Calculated properties

InAl3Sb4 (space group Cm) by HSE12 -> theoretical direct band gap 1.890 eV
Cd6ZrO8 (space group Fm-3m, no. 225) by MACE-MPA-0 (machine-learned potential) (remark: without LO-TO splitting) -> top zone-centre optical mode 553 cm^-1
SrCu2Si (11-26) (space group R-3m, no. 166) by r²SCAN -> workfunction 3.2 eV
amorphous Sb–S (44 at.% Sb and 56 at.% S) by r2SCAN+rVV10 (remark: a learned potential made the glass; this method failed its lab check; its conductivities tend to be low) -> Allen-Feldman thermal conductivity at 100 K 0.163 W m⁻¹ K⁻¹, Allen-Feldman thermal conductivity at 150 K 0.185 W m⁻¹ K⁻¹, Allen-Feldman thermal conductivity at 200 K 0.197 W m⁻¹ K⁻¹, Allen-Feldman thermal conductivity at 250 K 0.203 W m⁻¹ K⁻¹, Allen-Feldman thermal conductivity at 400 K 0.211 W m⁻¹ K⁻¹, Allen-Feldman thermal conductivity at 500 K 0.213 W m⁻¹ K⁻¹
Ca3ZrSi2O9 (space group P2_1/c, no. 14), small hole polaron by r²SCAN -> energy gain upon self-trapping 0.93 eV, level energy relative to the VBM (E − E_VBM) 2.49 eV, lattice deformation energy 1.56 eV
BiPtScO6 (space group P4_2nm, no. 102) by HSE -> theoretical E_gap 1.4 eV
Cs2Cu3PuCl12 (space group C2/m, no. 12) by r2SCAN+U+rVV10 -> avg. Bader vol. (Cs) 43.6 Å³, avg. Bader vol. (Cu) 10.9 Å³, avg. Bader vol. (Pu) 18.1 Å³, avg. Bader vol. (Cl) 30.7 Å³
ZnHg3S4 (space group P63mc) by HSE (remark: doubtful: it includes the strain energy of another functional's geometry) -> E_mix (ref. ZnS and HgS, both P63mc) 7.298 meV per atom
La2RhGe2 (space group C2/m, no. 12) by r²SCAN -> La 5d PDOS at EF (states/eV/La atom) 0.62, La 4f PDOS at EF (states/eV/La atom) 0.088, Rh 4d PDOS at EF (states/eV/Rh atom) 0.60, Ge 4s PDOS at EF (states/eV/Ge atom) 0.018, Ge 4p PDOS at EF (states/eV/Ge atom) 0.51
P6/mmm AlB2(0001) on P6/mmm YSi2(10-11) by r2SCAN+rVV10 -> work of separation (WoS) 1.89 J/m2, shortest interatomic distance across the interface 2.02 Å, work function difference (film minus the substrate) 1.40 eV
HgGeI2 (space group R3m) by r2SCAN+rVV10 -> electron band mass 0.32 m0
Y5GeSe5 (space group C2/m, no. 12) by r2SCAN+rVV10 -> reflection dip wavelength λ_dip 520 nm, reflectivity at the dip 22 %
TlCuSe (space group P4/nmm, no. 129) by r2SCAN+rVV10 -> energy above the convex hull 26 meV per atom, cohesive energy per atom 3.35 eV/atom, density 8.61 g cm⁻³, DFT+SOC formation energy -0.250 eV/atom [measured: formation enthalpy -80.5 kJ/mol (298 K, EMF)]
R-3 NaBiO3(0001) deposited on R-3c Al2O3(0001) by r2SCAN+rVV10 -> work of separation (WoS) 1.28 J/m2, shortest interatomic distance across the interface 1.92 Å, interfacial dipole -2.43 eV
SrBi2HfO6 (space group R3, no. 146) by r²SCAN -> wavenumber of the lowest-lying optical phonon at the Brillouin zone centre (negative if imaginary) 71.45 cm^-1
Al2F3 (space group C2/m) by GGA-PBEsol -> reflectivity at 589 nm 9.599 %, index of refraction n for 589 nm light 1.704, optical constant k at λ = 589 nm 0.478, index of refraction n for 193 nm light 1.695, optical constant k at λ = 193 nm 0.671